DFT results

tetragonal Pt₁₂TaY₃ in P4/mmm, tetragonal, neutral v_Y (site 2 of 2), 32-atom cell, from the pure elements; r²SCAN-L (remark: doubtful: it includes the strain energy of another functional's geometry); formation energy E_f: 5.01 eV
rhombohedral GeI₂La₂ in R3̄m, rhombohedral; DFT (r2SCAN); non-SOC r2SCAN band gap: 0.62 eV
rhombohedral AlNiTe in R3m, rhombohedral; r²SCAN+rVV10; mean imaginary dielectric constant ε₂ due to interband transitions at wavelengths of 800 to 2500 nm: 2.4
trigonal Cl₆CsPbTl in P312, trigonal; HSE06+BSE; exciton binding energy (lowest direct state): 1.421 eV; spectral position of the lowest-energy bright exciton: 1.709 eV